Calculated properties

Mg4Pt2AgAu [R-3m]
functional: r²SCAN
E_above_hull: 10 meV atom⁻¹
cohesive energy per atom: 3.72 eV per atom
Fermi-level density of states: 0.30 per eV per atom
bare linear specific-heat coefficient γb: 5.76 mJ/(mol K²)
mass density: 9.97 g/cm³
formation energy per atom including spin-orbit coupling: -0.641 eV per atom

Nb5Mo4Cu [P4/mmm]
functional: r²SCAN
E_above_hull: 50 meV atom⁻¹
cohesive energy per atom: 5.92 eV per atom
Fermi-level density of states: 0.75 per eV per atom
bare linear specific-heat coefficient γb: 17.6 mJ/(mol K²)
mass density: 9.26 g/cm³

Co3Pt7 [C2/m]
functional: r²SCAN
E_above_hull: 22 meV atom⁻¹
cohesive energy per atom: 5.52 eV per atom
Fermi-level density of states: 0.84 per eV per atom
bare linear specific-heat coefficient γb: 19.8 mJ/(mol K²)
mass density: 17.98 g/cm³
formation energy per atom including spin-orbit coupling: -0.108 eV per atom

RuAgZn2 [P4/mmm]
functional: r²SCAN
E_above_hull: 62 meV atom⁻¹
cohesive energy per atom: 3.08 eV per atom
Fermi-level density of states: 0.35 per eV per atom
bare linear specific-heat coefficient γb: 3.32 mJ/(mol K²)
mass density: 9.96 g/cm³

YbGa2Al2 [I4/mmm]
functional: r²SCAN
E_above_hull: 0.0 meV atom⁻¹
cohesive energy per atom: 3.41 eV per atom
Fermi-level density of states: 0.32 per eV per atom
bare linear specific-heat coefficient γb: 3.70 mJ/(mol K²)
mass density: 6.39 g/cm³
formation energy per atom including spin-orbit coupling: -0.431 eV per atom

Y8PtGe3Te4 [R-3m]
functional: r²SCAN+rVV10
E_above_hull: 53 meV atom⁻¹
cohesive energy per atom: 5.34 eV per atom
Fermi-level density of states: 0.37 per eV per atom
bare linear specific-heat coefficient γb: 13.9 mJ/(mol K²)
mass density: 6.24 g/cm³
formation energy per atom including spin-orbit coupling: -1.396 eV per atom

Sr2HfRuO6 [Fm-3m]
functional: r²SCAN
E_above_hull: 16 meV atom⁻¹
cohesive energy per atom: 6.16 eV per atom
Fermi-level density of states: 0.25 per eV per atom
bare linear specific-heat coefficient γb: 6.0 mJ/(mol K²)
mass density: 7.05 g/cm³
formation energy per atom including spin-orbit coupling: -2.836 eV per atom

SrMg5Ge3 [Cmcm]
functional: r²SCAN
E_above_hull: 65 meV atom⁻¹
cohesive energy per atom: 2.83 eV per atom
Fermi-level density of states: 0.03 per eV per atom
bare linear specific-heat coefficient γb: 0.63 mJ/(mol K²)
mass density: 3.42 g/cm³

MgZr5 [P-62m]
functional: r²SCAN
E_above_hull: 62 meV atom⁻¹
cohesive energy per atom: 4.97 eV per atom
Fermi-level density of states: 0.79 per eV per atom
bare linear specific-heat coefficient γb: 11.22 mJ/(mol K²)
mass density: 5.76 g/cm³

Zr2Ni4AlSb [P-3m1]
functional: r²SCAN
E_above_hull: 25 meV atom⁻¹
cohesive energy per atom: 5.13 eV per atom
Fermi-level density of states: 0.55 per eV per atom
bare linear specific-heat coefficient γb: 10.40 mJ/(mol K²)
mass density: 7.74 g/cm³
formation energy per atom including spin-orbit coupling: -0.616 eV per atom

Ba2Sc2P2O [I4/mmm]
functional: r²SCAN+rVV10
E_above_hull: 0.0 meV atom⁻¹
cohesive energy per atom: 5.18 eV per atom
Fermi-level density of states: 0.62 per eV per atom
bare linear specific-heat coefficient γb: 10.15 mJ/(mol K²)
mass density: 3.93 g/cm³

La2Ni2Ag [P4/mbm]
functional: r²SCAN
E_above_hull: 29 meV atom⁻¹
cohesive energy per atom: 4.27 eV per atom
Fermi-level density of states: 0.78 per eV per atom
bare linear specific-heat coefficient γb: 9.25 mJ/(mol K²)
mass density: 7.70 g/cm³

La3Cu4Ga4 [Immm]
functional: r²SCAN
E_above_hull: 50 meV atom⁻¹
cohesive energy per atom: 3.99 eV per atom
Fermi-level density of states: 0.75 per eV per atom
bare linear specific-heat coefficient γb: 19.5 mJ/(mol K²)
mass density: 6.96 g/cm³

Fe2CoAlC [P4/mmm]
functional: r²SCAN
E_above_hull: 200 meV atom⁻¹
cohesive energy per atom: 5.09 eV per atom
Fermi-level density of states: 0.59 per eV per atom
bare linear specific-heat coefficient γb: 6.90 mJ/(mol K²)
mass density: 6.43 g/cm³

scandium monogermanide (ScGe) [I4_1/amd]
functional: r²SCAN
E_above_hull: 24 meV atom⁻¹
cohesive energy per atom: 4.82 eV per atom
Fermi-level density of states: 0.75 per eV per atom
bare linear specific-heat coefficient γb: 3.52 mJ/(mol K²)
mass density: 5.12 g/cm³

Ca6Pb2N [Fm-3m]
functional: r²SCAN
E_above_hull: 0.0 meV atom⁻¹
cohesive energy per atom: 3.39 eV per atom
Fermi-level density of states: 0.002 per eV per atom
bare linear specific-heat coefficient γb: 0.045 mJ/(mol K²)
mass density: 4.50 g/cm³
formation energy per atom including spin-orbit coupling: -0.849 eV per atom

Ti5Fe4Cu [P4/mmm]
functional: r²SCAN
E_above_hull: 24 meV atom⁻¹
cohesive energy per atom: 4.78 eV per atom
Fermi-level density of states: 0.58 per eV per atom
bare linear specific-heat coefficient γb: 13.6 mJ/(mol K²)
mass density: 6.56 g/cm³

Hf6Co2Ir [Immm]
functional: r²SCAN
E_above_hull: 55 meV atom⁻¹
cohesive energy per atom: 6.48 eV per atom
Fermi-level density of states: 0.76 per eV per atom
bare linear specific-heat coefficient γb: 16.02 mJ/(mol K²)
mass density: 13.91 g/cm³
formation energy per atom including spin-orbit coupling: -0.411 eV per atom

Ca2Pt6Ge3 [P-62m]
functional: r²SCAN
E_above_hull: 55 meV atom⁻¹
cohesive energy per atom: 5.30 eV per atom
Fermi-level density of states: 0.39 per eV per atom
bare linear specific-heat coefficient γb: 10.1 mJ/(mol K²)
mass density: 12.08 g/cm³
formation energy per atom including spin-orbit coupling: -0.731 eV per atom

Nb12RhSn3 [Pmmm]
functional: r²SCAN
E_above_hull: 12 meV atom⁻¹
cohesive energy per atom: 6.01 eV per atom
Fermi-level density of states: 0.86 per eV per atom
bare linear specific-heat coefficient γb: 32.3 mJ/(mol K²)
mass density: 8.96 g/cm³
formation energy per atom including spin-orbit coupling: -0.237 eV per atom

Sc6InAl3 [P2_1/m]
functional: r²SCAN
E_above_hull: 48 meV atom⁻¹
cohesive energy per atom: 4.13 eV per atom
Fermi-level density of states: 0.71 per eV per atom
bare linear specific-heat coefficient γb: 16.8 mJ/(mol K²)
mass density: 3.68 g/cm³

Y4Bi3Se [Cmmm]
functional: r²SCAN+rVV10
E_above_hull: 19 meV atom⁻¹
cohesive energy per atom: 4.81 eV per atom
Fermi-level density of states: 0.26 per eV per atom
bare linear specific-heat coefficient γb: 4.96 mJ/(mol K²)
mass density: 7.52 g/cm³
formation energy per atom including spin-orbit coupling: -1.330 eV per atom

Ca6CuSb2 [P-62m]
functional: r²SCAN+rVV10
E_above_hull: 48 meV atom⁻¹
cohesive energy per atom: 3.24 eV per atom
Fermi-level density of states: 0.13 per eV per atom
bare linear specific-heat coefficient γb: 2.70 mJ/(mol K²)
mass density: 3.37 g/cm³
formation energy per atom including spin-orbit coupling: -0.682 eV per atom

Co5Ni4Pt [P1]
functional: r²SCAN
E_above_hull: 45 meV atom⁻¹
cohesive energy per atom: 4.81 eV per atom
Fermi-level density of states: 0.89 per eV per atom
bare linear specific-heat coefficient γb: 21.0 mJ/(mol K²)
mass density: 10.76 g/cm³
formation energy per atom including spin-orbit coupling: -0.016 eV per atom

Co3Ga2Ge [Cmmm]
functional: r²SCAN
E_above_hull: 56 meV atom⁻¹
cohesive energy per atom: 4.06 eV per atom
Fermi-level density of states: 0.34 per eV per atom
bare linear specific-heat coefficient γb: 4.74 mJ/(mol K²)
mass density: 9.20 g/cm³

Sc6SeS3 [P21/m]
functional: r²SCAN
E_above_hull: 65 meV atom⁻¹
cohesive energy per atom: 5.15 eV per atom
Fermi-level density of states: 0.47 per eV per atom
bare linear specific-heat coefficient γb: 11.0 mJ/(mol K²)
mass density: 3.76 g/cm³

V2MnSi [Ama2]
functional: r²SCAN
E_above_hull: 5 meV atom⁻¹
cohesive energy per atom: 4.78 eV per atom
Fermi-level density of states: 0.50 per eV per atom
bare linear specific-heat coefficient γb: 4.68 mJ/(mol K²)
mass density: 6.34 g/cm³

Cs2RbCu2F7 [I4/mmm]
functional: r²SCAN
E_above_hull: 40 meV atom⁻¹
cohesive energy per atom: 3.77 eV per atom
Fermi-level density of states: 0.15 per eV per atom
bare linear specific-heat coefficient γb: 4.1 mJ/(mol K²)
mass density: 5.09 g/cm³

Ag4Zn2In [P1]
functional: r²SCAN
E_above_hull: 35 meV atom⁻¹
cohesive energy per atom: 2.42 eV per atom
Fermi-level density of states: 0.28 per eV per atom
bare linear specific-heat coefficient γb: 4.62 mJ/(mol K²)
mass density: 9.40 g/cm³

SrRhCuSb2 [P4/nmm]
functional: r²SCAN
E_above_hull: 106 meV atom⁻¹
cohesive energy per atom: 3.85 eV per atom
Fermi-level density of states: 0.55 per eV per atom
bare linear specific-heat coefficient γb: 6.50 mJ/(mol K²)
mass density: 7.40 g/cm³
formation energy per atom including spin-orbit coupling: -0.601 eV per atom

Ag7SbTe6 [R3]
functional: r²SCAN+rVV10
E_above_hull: 59 meV atom⁻¹
cohesive energy per atom: 2.88 eV per atom
Fermi-level density of states: 0.52 per eV per atom
bare linear specific-heat coefficient γb: 17.2 mJ/(mol K²)
mass density: 7.45 g/cm³
formation energy per atom including spin-orbit coupling: -0.024 eV per atom

Au4Sn3 [I-43d]
functional: r²SCAN
E_above_hull: 83 meV atom⁻¹
cohesive energy per atom: 3.38 eV per atom
Fermi-level density of states: 0.37 per eV per atom
bare linear specific-heat coefficient γb: 6.02 mJ/(mol K²)
mass density: 12.66 g/cm³
formation energy per atom including spin-orbit coupling: -0.015 eV per atom